DFT results

r2SCAN predicts that Ti<sub>3</sub>HfIn<sub>2</sub> (No. 123) has a phonon contribution to the basal-plane electrical resistivity at 300 K of 22.67 μΩ·cm, an e-ph coupling constant of 0.294 and an electron MFP at 300 K of 5.496 nm.

r2SCAN gives La<sub>4</sub>AgGaO (No. 63) a silver electric field gradient (V<sub>zz</sub>) of 18.1 ×10²¹ V/m², an Ag-site field-gradient asymmetry parameter of 0.02, a gallium electric field gradient (V<sub>zz</sub>) of 0.23 ×10²¹ V/m², a Ga-site field-gradient asymmetry parameter of 0.38, an abs(C<sub>Q</sub>) for Ga of 0.953 MHz and a position of the highest-frequency peak in the gallium NQR spectrum of 0.488 MHz.

PBEsol gives Ag2GeS2Se (Cmc21) a bulk modulus B<sub>0</sub> of 61 GPa.

r2SCAN predicts that Y<sub>3</sub>ZrPt<sub>12</sub> (No. 123) has a theoretical density of 16.53 g/cm³, an energy relative to competing phases of 1 meV atom⁻¹, an E<sub>coh</sub> per atom of 6.45 eV atom⁻¹ and a total density of states (TDOS) at E<sub>F</sub> of 0.59 per eV per atom.

PBEsol gives A15 Nb<sub>3</sub>Ir a DOS within ~0.4 eV of E<sub>F</sub> of 0.763 states/eV per atom.

r2SCAN gives CuCdF4 (I4/mcm) (at 300 K) a κ<sub>ph</sub> of 3.6 W/(m·K), a phonon thermal conductivity of the isotopically pure crystal of 3.6 W/(m·K), a lattice contribution to the thermal conductivity with 100 nm grains of 2.7 W/(m·K), a phonon thermal diffusivity D<sub>ph</sub> of 1.2 mm²/s, an isochoric heat capacity per unit volume of 2.95 MJ/(m³ K) and a heat-capacity-weighted phonon–phonon linewidth in per cent of frequency of 4.2.

r2SCAN gives the (101) Ag<sub>2</sub>HgSiO<sub>4</sub> surface (No. 82) a surface energy γ of 0.54 J/m^2.

SCAN predicts that BaHfN2O8 (P-3m1) has a formation energy per atom of -1.44 eV atom⁻¹.

r2SCAN gives Mg<sub>2</sub>Pt<sub>2</sub>In (No. 71) a real permittivity ε′ at 633 nm of -2.3 and an Im(ε) at 633 nm of 5.0.

r2SCAN gives KSrPd<sub>4</sub> (No. 216) an electronic DOS at the Fermi energy of 0.46 per eV per atom.

r2SCAN gives the (110) SiO<sub>2</sub> surface (No. 122) (outermost layer O, subsurface Si) a surface energy γ of 2.18 J/m^2. In experiments on SiO2 (amorphous), the mean surface energy is 0.259 J/m² (296 K, heat of solution).

r2SCAN gives Ba<sub>6</sub>PdAgAu<sub>2</sub> (No. 146) a density of states at the Fermi level with spin-orbit coupling of 0.66 per eV per atom.

r2SCAN+rVV10 predicts that the (001) SiTe<sub>2</sub> surface (No. 122) (outermost layer 2 Te, subsurface Si, from the bulk band edges) has a surface EA of 4.26 eV.

r2SCAN+U gives conichalcite CaCu(AsO<sub>4</sub>)(OH) a largest sphere-integrated spin magnetic moment of 0.73 μB, an average spin splitting in the highest 1 eV of occupied states of 0.023 eV and an average spin splitting in the lowest 1 eV of unoccupied states of 0.001 eV.

r2SCAN+rVV10 predicts that Ca<sub>2</sub>GaGeAs (No. 11) has a gallium electric field gradient (V<sub>zz</sub>) of 13.4 ×10²¹ V/m², a Ga-site field-gradient asymmetry parameter of 0.09, an abs(C<sub>Q</sub>) for Ga of 55.4 MHz, a position of the highest-frequency peak in the gallium NQR spectrum of 27.7 MHz, a germanium electric field gradient (V<sub>zz</sub>) of -2.82 ×10²¹ V/m² and a Ge-site field-gradient asymmetry parameter of 0.24.

r2SCAN+rVV10 gives a film of foordite SnNb<sub>2</sub>O<sub>6</sub> (100) on palmierite-type Sr<sub>3</sub>V<sub>2</sub>O<sub>8</sub> (0001) a separation work of 0.94 J/m^2, a shortest distance across the interface of 2.08 angstrom and a dipole-induced potential shift at the interface of 1.80 eV.